First-principles data

When an arsenic interstitial in monazite-type bismuth arsenate is calculated with HSE06, the trap level Et − Ev (5+/3+) is 1.68 eV, the trap depth Ec − Et (5+/3+) is 3.14 eV, the trap level Et − Ev (3+/+) is 3.04 eV, the trap depth Ec − Et (3+/+) is 1.78 eV, the trap level Et − Ev (+/0) is 3.12 eV and the trap depth Ec − Et (+/0) is 1.70 eV.
We ran r2SCAN on Cu2 Pd1 Y8 in C2/m and found that its C46 is 2.8 GPa.
We ran HSE06+D3 on In2 Po1 Si1 in I-42d and found that its volume per atom is 32 Å³/atom.
We ran r2SCAN on the (001) surface of As7 Si8 Te1 V8 in P4mm and found that its surface energy γ is 0.8 J/m².
When B5 Ba1 Na1 O9 in P2_1/c is calculated with r2SCAN shifted to the HSE06 gap, the direct absorption edge (α = 1 μm⁻¹) is 7.11 eV, the calculated optical absorption onset relative to Eg is 0.37 eV, the direct absorption edge (α = 10 μm⁻¹) is 8.19 eV, the linear absorption coefficient (direct transitions, 589 nm) is 0.00 per μm and the ideal PCE at 0.5 μm absorber thickness (direct transitions only) is 0.0 %.
When electron transport in Ge1 O5 Sr1 Zr1 in C2/c is calculated with HSE06 with spin–orbit coupling, the thermoelectric power (TEP) at 600 K with doping of 1e+18 per cubic centimetre is -500 μV/K, the thermoelectric power (TEP) at 600 K with doping of 1e+19 per cubic centimetre is -305 μV/K and the thermoelectric power (TEP) at 600 K with doping of 1e+20 per cubic centimetre is -130 μV/K.
When the (010) surface of Nd3Ru2Ga3 in Cmcm is calculated with r2SCAN, the surface energy γ is 0.8 J/m².
We ran r2SCAN on Al1 Cu1 Pt1 Ti1 in F-43m (remark: metallic, and in good metals electrons carry most of the heat) and found that its K/μ is 3.88, its longitudinal sound velocity is 4.99 km s⁻¹, its transverse wave speed cT is 2.19 km s⁻¹, its average speed of sound is 2.47 km s⁻¹, its θD is 303 K and its κL,min is 0.89 W/m-K.
We ran r2SCAN+U on La4 Mg1 O12 Ti3 in P-1 and found that its K/μ is 2.04, its longitudinal sound velocity is 6.61 km s⁻¹, its transverse wave speed cT is 3.60 km s⁻¹, its average speed of sound is 4.02 km s⁻¹, its θD is 516 K and its κL,min is 1.4 W/m-K.
When In1 Mg1 O4 V1 in P4_122 is calculated with r2SCAN+U, the C11 is 283 GPa, the C12 is 84.8 GPa, the C13 is 146 GPa, the C33 is 219 GPa, the C44 is 83.3 GPa and the C66 is 33.5 GPa.
When Au1 C2 P1 Ti4 in P-6m2 is calculated with r2SCAN, the bulk modulus B0 is 180 GPa.
We ran r2SCAN on Cu1 Ni3 in Pmm2 and found that its bulk modulus B0 is 201 GPa.
We ran r2SCAN on Al13 Pt9 Sr4 in P-6m2 and found that its ΔEf is -1.0 eV per atom.
We ran r2SCAN on the (11-20) surface of Cu4 Ge2 Zr3 in P-62m (remark: on the Zr2Cu side of (11−20), O next to Zr, H to Cu and Zr) and found that its dissociation barrier of adsorbed H2O (r2SCAN) is 0.24 eV, its DFT-r2SCAN energy of side-by-side H2O dissociation products is -2.75 eV and its transition-state energy ETS for dissociative adsorption of H2O (r²SCAN) is -0.953 eV.
We ran r2SCAN+U on Cd2 F9 Ni1 Rb3 in P-3m1 and found that its electron mass m* in the basal (ab) plane is 0.48 mₑ and its effective electron mass in the c direction is 0.49 mₑ.
We ran r2SCAN+U+rVV10 on Cs2 I6 W1 in Fm-3m and found that its me* (DOS) is 2.4 mₑ, its effective DOS Nc (T = 300 K) is 9.1e+19 cm^-3, its energy separation to the next conduction band of the same spin is 1.14 eV, its effective mass of holes is 1.1 mₑ, its DOS effective mass m*_DOS (holes) is 2.8 mₑ and its VB effective density of states at room temperature is 1.1e+20 cm^-3.
We ran mBEEF on Cr3 Mo3 Si2 in R-3 (2/2 superlattice) and found that its volume per atom is 13 Å³/atom.
We ran r2SCAN+D3(BJ) on TiPtTe4 in P2/m (at 4 GPa) and found that its distance from titanium to the furthest atom in its first coordination sphere is 2.750 Å and its ΔV/V0 is -7.995 %.
We ran r2SCAN on Ca3 Pt1 Zn3 in C2/m and found that its calculated band gap including spin-orbit coupling is 0.00 eV.
We ran RPBE on Sb1 Sc3 Se2 in C2/c and found that its adsorption energy of atomic nitrogen at the GGA-RPBE level is 0.36 eV.
When B5 C1 Mn6 in Amm2 (elements: metals) is calculated with r2SCAN (remark: another defect is cheaper), the minimum site-exchange energy of two unlike atoms is 4.61 eV.
We ran r2SCAN+rVV10 on Cu2 Na2 Te4 Ti1 in C2/m and found that its ⟨q_Bader⟩(Na) is 0.86 e, its ⟨q_Bader⟩(Cu) is 0.17 e, its ⟨q_Bader⟩(Ti) is 1.53 e and its ⟨q_Bader⟩(Te) is -0.90 e.
When SrCu2GeSe4 in Ama2 is calculated with r2SCAN shifted to the HSE06 gap, the refractive index n along [100] at λ = 589 nm is 3.25, the refractive index at 589 nm for light polarized along b is 3.03 and the refractive index for 589 nm light polarised parallel to the c-axis is 3.43.
We ran PBEsol on potassium hexafluorotantalate in R-3m and found that its ΔEf is -3.3 eV per atom.
When Cu2 Y2 Zn1 in P4/mbm is calculated with r2SCAN, the L* value is 77, the a* coordinate in CIELAB color space is 7, the yellowness (b*) is 9 and the CIELAB chroma C* is 11.
When K2LiBe2F7 in P-421m is calculated with r2SCAN, the ΔEf is -3.4 eV per atom.
When Cl4 Na1 Y1 in P2/c is calculated with r2SCAN+rVV10, the electric field gradient Vzz at Na is -0.37 ×10²¹ V/m², the asymmetry parameter of the electric field gradient at Na is 0.18, the Na quadrupolar coupling constant CQ (absolute value) is 0.930 MHz, the Na NQR frequency ν_NQR (highest line) is 0.468 MHz, the electric field gradient Vzz at Y is 2.44 ×10²¹ V/m² and the asymmetry parameter of the electric field gradient at Y is 0.88.
We ran HSE06 on Rb2CaMgSb2 in P-4m2 (remark: doubtful) and found that its direction-averaged hole mass mh (harmonic mean) is 0.796 mₑ.
When Ba1 Br2 Eu1 I2 in P2/c is calculated with r2SCAN+rVV10 shifted to the HSE06 gap, the static index of refraction (electronic only) is 1.81, the electronic contribution to the dielectric constant is 3.29, the n at 589 nm is 1.85, the long-wavelength birefringence is 0.037, the birefringence at 589 nm is 0.041 and the Abbe number Vd is 30.
When Li1 Se2 Tb1 in R-3m is calculated with r2SCAN, the average atomic basin volume of lithium from Bader analysis is 4.1 Å³, the average atomic basin volume of terbium from Bader analysis is 16.6 Å³ and the average atomic basin volume of selenium from Bader analysis is 36.3 Å³.
We ran r2SCAN+rVV10 on InAuNiSn in P3m1 (+1.5% biaxial strain in the (11-20) plane) and found that its volume per atom is 19 Å³/atom.
We ran r2SCAN+rVV10 on cubic KMgF3(100)/c-BN(100) and found that its work of separation (WoS) is 1.22 J/m², its shortest film–substrate distance is 1.42 Å and its interface dipole (ID) is -1.79 eV.